Simulation summary

## Cs2HgTe2 (space group I4/mmm)
HSE results
calculated E<sub>g</sub>: 2.4 eV

## CuNb<sub>3</sub>O<sub>8</sub> (space group P2<sub>1</sub>/c)
r²SCAN results
elastic tensor component C<sub>46</sub>: -2.5 GPa

## Sc<sub>7</sub>Ge<sub>2</sub>Te<sub>2</sub> (space group Imm2)
r²SCAN results
electronic DOS at the Fermi energy: 0.55 per eV per atom

## Ba<sub>2</sub>Zn<sub>7</sub>F<sub>18</sub> (space group P-1), electron carriers
r2SCAN + SOC results
Seebeck coefficient at 600 K and a carrier concentration of 1e+18 cm⁻³: -494 uV/K
Seebeck coefficient at 600 K and a carrier concentration of 1e+19 cm⁻³: -298 uV/K
Seebeck coefficient at 600 K and a carrier concentration of 1e+20 cm⁻³: -124 uV/K

## RbInTe<sub>2</sub> (space group I4/mcm), p-type carriers
HSE06 + SOC results
largest ratio of power factor to scattering time at 300 K with a thermopower of at least 100 μV/K in magnitude: 7.6 ×10¹⁰ W/(m K² s)

## ScBC (space group Immm)
r²SCAN results
lightness in the CIE L*a*b* color space: 78
a* coordinate in CIELAB color space: 1
b* coordinate in CIELAB colour space: 1
CIELAB chroma C*: 2

## a-La<sub>40</sub>O<sub>60</sub>, Ti at an interstitial site (Ti<sub>i</sub>)
HSE results
remark: this method failed its lab check; a learned potential made the glass
standard deviation of the (+2/0) charge transition level above the VBM across sites: 0.08 eV

## Sc2PtAs (space group Amm2)
r²SCAN results
arsenic electric field gradient (V<sub>zz</sub>): -7.03 ×10²¹ V/m²
arsenic electric field gradient (EFG) asymmetry parameter: 0.24
modulus of the arsenic nuclear quadrupole coupling e²Qq/h: 52.9 MHz
highest As NQR frequency: 26.7 MHz

## KBa<sub>6</sub>TiRu<sub>4</sub>O<sub>18</sub> (space group P-3m1)
r2SCAN+rVV10 results
remark: the magnetic order is undecided
magnetic moment: 0.0 μ_B/atom

## VFe<sub>4</sub>AlSi<sub>2</sub> (space group R-3m), -1.5% isotropic strain within the (10-10) plane
GGA-PBEsol results
lowest optical phonon frequency at Γ (imaginary shown as negative): 197.3 cm^-1

## Bi substituting for As or P at the In<sub>0.5</sub>Ga<sub>0.5</sub>As/InP(001) interface, 0.72×10¹⁴/cm²
r²SCAN results
dopant energy at the interface relative to that in bulk InP: -0.04 eV
dopant energy at the interface relative to that in bulk In<sub>0.5</sub>Ga<sub>0.5</sub>As: 0.05 eV
shift of the VBO and CBO (In<sub>0.5</sub>Ga<sub>0.5</sub>As − InP): 0.00 eV

## Li<sub>2</sub>SrHf<sub>2</sub>N<sub>4</sub> (space group R-3m)
r²SCAN results
ρ: 8.03 g/cm3
atomisation energy per atom: 5.55 eV per atom

## Co4Ni7PtH (space group P4/mmm), double counting: fixed, bands: r2scan, kelvin: 600
r2SCAN+DMFT at 600 K with a fixed double counting results
magnetic-ion PDOS normalized to the total DOS at the poorer DMFT gap edge (0 when the gap is absent or determined by a wide band): 0.00 %

## Sc<sub>8</sub>Sb<sub>3</sub>PTe<sub>4</sub> (space group R-3m)
r²SCAN results
ε<sub>2</sub>^inter(3 eV): 9.9
ε<sub>2</sub>^inter(5 eV): 8.1

## LaY2ScSe6 (space group R3)
r2SCAN+rVV10 results
phonon cut-off frequency ν<sub>max</sub>: 268 cm^-1
highest zone-centre LO frequency: 268 cm^-1
⟨ω<sub>ph</sub>⟩: 135 cm^-1
Debye temperature from the mean phonon frequency: 259 K
largest phonon DOS gap: 0 cm^-1
E<sub>ZPE</sub>: 25.1 meV per atom

## Li<sub>6</sub>Si<sub>2</sub>O<sub>7</sub> (space group P-42<sub>1</sub>m)
r²SCAN results
hole effective mass m<sub>h</sub>* in the (001) plane: 14 m0
hole effective mass along the c axis: 5.3 m0